Computed values

## cubic Laves phase Ir2Sr
DFT (r2SCAN) results
unit cell volume (Z = 8): 456.5 Å³
volume per atom: 19.02 Å³